Calculated properties

## NaSr$_{3}$SiS$_{3}$ (P$\bar{1}$), neutral S vacancy, S-rich
r2SCAN results
formation enthalpy: 4.6 eV

## Nb$_{3}$VS$_{6}$ (P6$_{3}$22)
r2SCAN results
ρ: 4.87 g/cm³
ΔE vs. competing phases: -49 meV atom⁻¹
cohesive energy E$_{c}$: 5.58 eV/atom
density of states at the Fermi level: 0.04 per eV per atom

## Mg4ReN5 (I4)
r2SCAN results
m$_{n}$* parallel to the (001) plane: 2.7 m_0
electron m* (∥ c): 5.7 m_0

## C15H12S4 (P21212)
r²SCAN+rVV10 results
effective mass of holes in the c direction: 3.8 m_0
m*$_{h}$,b: 44 m_0

## magnesium metaphosphate (C2/c), O self-interstitial
HSE06 results
(+1/0) CTL above the VBM: 1.40 eV
donor ionization energy (+1/0): 6.34 eV
(0/-2) CTL above the VBM: 3.21 eV
(0/-2) CTL below the CBM: 4.53 eV

## Sr$_{2}$Pt$_{2}$Zn (Immm)
r2SCAN results
absorption cross section per unit volume of a small sphere in water from 400 to 700 nm: 22 μm²/μm³
absorption cross section per unit volume of a small sphere in water from 700 to 1350 nm: 9.7 μm²/μm³

## La$_{3}$AlGe (Fmmm)
r2SCAN results
ΔH$_{f}$: -0.6 eV/atom

## Cu$_{2}$Au$_{2}$Sn (P4/mbm)
r2SCAN results
Sn 5p electron count per atom (filled states): 2.9
mean energy of the filled tin 5p states measured from the Fermi level: -3.96 eV

## LaRhCu (Imma)
r2SCAN results
wavelength of the reflectance dip: 600 nm
reflectance at the dip: 52 %

## monoclinic EuO₁₄P₅ (No. 14)
HSE06 results
calculated direct gap E$_{g}$^dir: 3.44 eV

## ScRu2Si2 (I4/mmm)
r²SCAN+rVV10 results
shear modulus of elasticity: 73 GPa
tensile modulus: 192 GPa

## YIr2Ge2 (I4/mmm)
r2SCAN results
ΔH$_{f}$: -0.8 eV/atom

## orthorhombic zinc tantalate, (131) surface plane
HSE06, as a correction to r²SCAN results
surface HSE06 electron affinity: 3.79 eV
surface IP_HSE06: 8.54 eV

## Rb$_{2}$KInBr$_{4}$ (P2/m)
HSE06 results
calculated E$_{gap}$: 3.9 eV

## La$_{5}$Sn$_{2}$O$_{12}$ (C2/m)
r2SCAN results
logarithmic volume derivative of the magnetic moment: 0.26
bulk modulus B: 132 GPa

## BaPt (P6$_{3}$/mmc)
PBEsol results
incompressibility: 58 GPa